Crystal; System; Theory; Remark; Result
wurtzite-stannite HgCu2SiS4; P_Si; r²SCAN with HSE06 band edges; further charges may be stable; "donor level (+/0) above E_v 1.62 eV; donor level (+/0) below E_c 0.02 eV"
amorphous gallium-oxygen (40 at.% Ga and 60 at.% O); Cu_i, mean over sites; HSE06; "this method failed its lab check; a learned potential made the glass; only 1 of 6 sites gave a value"; "donor level (+/0) above E_v 4.70 eV; donor level (+/0) below E_c -1.02 eV; acceptor level (0/−) above E_v 2.84 eV; acceptor level (0/−) below E_c 0.83 eV"